Al₂CoO₄ spinel (start: r²SCAN) was studied in spin-polarised G0W0@r²SCAN, where its energy of the lowest unoccupied d state above the CBM (G0W0 from r2SCAN) equals 0.08 eV.